La2Fe14C (P42/mnm) / DFT (r2SCAN) / theoretical Eg: 0.00 eV
orthorhombic Li₂MgSiTe₃Se (Pna2₁, no. 33) / hybrid DFT (HSE06) / theoretical Eg: 2.55 eV
tetragonal La₂Ni₃ZnSn₄ (P-4m2, no. 115) / DFT (r2SCAN) / theoretical Eg: 0.00 eV
Y2NpO6 (Immm) / hybrid DFT (HSE06) / theoretical Eg: 2.30 eV
Ca2RuAsO6 (C2/m) / MS-PBEl / theoretical Eg: 0.00 eV
monoclinic Y₄Cu₂Ga₅ (P2/m, no. 10) / DFT (r2SCAN) / theoretical Eg: 0.00 eV
trigonal RaRuTeO₆ (P312, no. 149) / hybrid DFT (HSE06) / theoretical Eg: 2.22 eV
InGaAs2 (Cm) / HISS / theoretical Eg: 1.10 eV [measured: Ga0.5In0.5As (alloy, F-43m): band gap = 0.75 eV]